DFT results

Task: estimate the r2SCAN+rVV10, without spin-orbit coupling, averaged at 300 K, over all directions result for trigonal Hf3TeSe5 (P31m).
Answer: average hole effective mass 0.36 m₀